double perovskite Ca2ScTaO6, CB electrons; HSE06 + spin-orbit coupling; maximum PF/τ at 300 K 16 ×10¹⁰ W/(m K² s); maximum PF/τ at 600 K 43 ×10¹⁰ W/(m K² s); maximum PF/τ at 900 K 68 ×10¹⁰ W/(m K² s)
FeCo4In5 (space group No. 123), +1.6% uniaxial strain along [110], other dimensions held; PBEsol+DMFT; maximum dynamically screened moment of a d shell in the paramagnetic state 1.857 Bohr magnetons; highest instantaneous on-site magnetic moment of the d electrons 2.307 Bohr magnetons